Calculated properties

r2SCAN run on PdPtAuSn in I-4m2 finished: product of resistivity and electron mean free path along the least favourable axis = 11.5 ×10⁻¹⁶ Ω m²
r2SCAN run on MnAu6Al2 in C2/m, monoclinic finished: E_form = -0.31 eV per atom
r2SCAN run on RhSn4 in I41/acd finished: bare plasma frequency ω_pl = 3.73 eV, square root of the mean-square Fermi velocity = 6.18 ×10⁵ m/s, figure of merit ρ_0λ = 23.7 ×10⁻¹⁶ Ω m², minimum unscreened plasma frequency = 3.61 eV, largest intraband plasma frequency = 3.79 eV, figure of merit ρλ along the optimal transport axis = 21.9 ×10⁻¹⁶ Ω m²
HISS run on SrPtAs2 in P2/m, monoclinic finished: frequency of the lowest Γ-point optical mode (negative values denote imaginary frequencies) = 82.91 1/cm
r2SCAN run on Sr3RhAu in P21/c, monoclinic finished: electron occupation of the 4d subshell per rhodium atom = 9.0, centroid of the occupied Rh 4d PDOS (E_F = 0) = -1.49 eV, electron occupation of the 5d subshell per gold atom = 9.9, centroid of the occupied Au 5d PDOS (E_F = 0) = -4.66 eV
r2SCAN run on Ca2YAu3 in Cmmm, (110) surface, ending in half a plane of Au over Ca, Au and Y finished: average surface stress (f_xx + f_yy)/2 (positive in tension) = 0.3 N/m
r2SCAN+rVV10 run on Fm-3m NaBr(100)/Fm-3m PbS(100) junction, lattice match 2 finished: work of separation = 0.268 J m⁻², shortest nearest-neighbor distance across the interface = 3.15 Å, interface dipole potential step ΔV = -0.109 eV
PET-OMAD-S (machine-learned potential) run on ordered Cd0.8Mg0.2Se0.2Te0.8 in I-4m2, tetragonal finished: mean atomic volume = 32.8 Å3/atom
r2SCAN run on GeO2, diffusion of interstitial Ar, α-quartz, q = 0 (remark: this method missed its lab check) finished: activation energy for migration along [0 0 1] = 0.23 eV
r2SCAN run on Na5AuO4 in C2/m, monoclinic, temp. 600 K finished: lattice thermal conductivity along the a axis within a single 100 nm grain = 2.9 W m⁻¹ K⁻¹, b-axis lattice thermal conductivity of a single 100 nm grain = 2.4 W m⁻¹ K⁻¹, intragrain lattice thermal conductivity along c for a grain size of 100 nm = 3.0 W m⁻¹ K⁻¹
r2SCAN+rVV10 with HSE06 band edges run on P41212 TeO2(101)/F-43m ErAuSn(100) stack (remark: 4f levels left out) finished: valence band lineup (film measured from the substrate) = -3.34 eV, conduction band lineup (film measured from the substrate) = 0.759 eV
HSE06 run on Cs2NaFeCl6 double perovskite in Fm-3m, +0.75% shear strain between [001] and [110] finished: frequency of the lowest Γ-point optical mode (negative values denote imaginary frequencies) = 47.19 1/cm
r2SCAN run on Ti4AsTe5 in C2/m, monoclinic finished: elastic stiffness C46 = -4.5 GPa
r2SCAN+rVV10 run on K(NH3)2S in C2/c, monoclinic finished: modulus of the nitrogen nuclear quadrupole coupling e²Qq/h = 3.62 MHz, maximum nitrogen nuclear quadrupole resonance (NQR) frequency = 2.83 MHz, EFG V_zz (S) = 26.0 ×10²¹ V/m², EFG asymmetry (S) = 0.24, modulus of the sulfur nuclear quadrupole coupling e²Qq/h = 43.7 MHz, maximum sulfur nuclear quadrupole resonance (NQR) frequency = 22.1 MHz
r2SCAN run on FrGa(SeO4)2 in C2/m, monoclinic finished: E above hull = 0.0 meV/atom, ρ_calc = 4.79 g/cm3, SOC-corrected formation energy = -1.221 eV per atom
r2SCAN+rVV10 with HSE06 band edges run on ThNI in P4/nmm, Th vacancy, in the growth that favours it most finished: defect formation energy E^f for a mid-gap Fermi level = 5.80 eV
r2SCAN run on Li3LaU2Se6 in C2/m, monoclinic finished: EFG V_zz (La) = 3.13 ×10²¹ V/m², EFG asymmetry (La) = 0.07, modulus of the lanthanum nuclear quadrupole coupling e²Qq/h = 15.6 MHz, maximum lanthanum nuclear quadrupole resonance (NQR) frequency = 3.34 MHz
r2SCAN run on Co5Ni in P-62m, hexagonal finished: product of resistivity and electron mean free path along the least favourable axis = 7.86 ×10⁻¹⁶ Ω m², transport spin polarization = 61 %
r2SCAN+rVV10 run on Ba3GdInS6 in R-3c, rhombohedral, temp. 300 K finished: lattice thermal conductivity (κ_l) along [100] = 1.7 W m⁻¹ K⁻¹, b-axis lattice thermal conductivity = 1.7 W m⁻¹ K⁻¹, phonon thermal conductivity parallel to c = 2.4 W m⁻¹ K⁻¹
r2SCAN run on ZrMnNiAl5 in I4mm finished: log-log slope of magnetic moment versus volume = 1.19
optB88-vdW run on SrIrGe3 in I4mm finished: density of states within about 0.2 eV of the Fermi energy = 0.335 states/eV per atom
r2SCAN + SOC run on ordered Sn0.5Ge0.5Te in R3m, rhombohedral, free carriers (electrons) (remark: The undoped crystal's own electrons and holes change the coefficient by 10 μV/K or more up to 10²⁰ per cm³ at 300 K, up to 10²⁰ at 600 K and up to 10²⁰ at 900 K, and the second set's often at heavier doping and lower temperature too. Those values hang on the overlap, and on giving electrons and holes the same relaxation time. r2SCAN can close a real gap. HSE06 gives these bands a gap of 0.05 eV) finished: (S²σ/τ)_max at T = 300 K = 23 ×10¹⁰ W/(m K² s), (S²σ/τ)_max at T = 600 K = 68 ×10¹⁰ W/(m K² s), (S²σ/τ)_max at T = 900 K = 110 ×10¹⁰ W/(m K² s)
PET-OMAD-S (machine-learned potential) run on Zr2Nb2Ge3 in C2/m, monoclinic finished: mean atomic volume = 18.0 Å3/atom
r2SCAN run on CaTa2O3(PO4)2 in C2/c finished: electron effective mass at 2° from the c axis = 0.67 mₑ, effective mass of electrons along the crystallographic b axis = 22 mₑ, effective mass of conduction electrons along a direction inclined 2° to the reciprocal lattice vector a* = 28 mₑ